Calculated properties

Crystal, Space group, Method, Remark, Total spin moment per formula unit [μB]
Rh2Cu, P-3m1, DFT (r2SCAN), -, 0.00
BaCrVF7, "C2, no. 5", DFT (r2SCAN), -, 0.00
potassium cobalt formate (KCo(HCO2)3), "C2/c, no. 15", r²SCAN+U, the magnetic order is undecided, 3.00
OsPtAg, R-3m, DFT (r2SCAN), -, 0.00